Calculated properties

According to HSE06, InGeAsO$_6$ (P312, no. 149) has a volume of the unit cell (9 atoms) of 93.96 Å³ and a volume per atom of 10.44 Å³.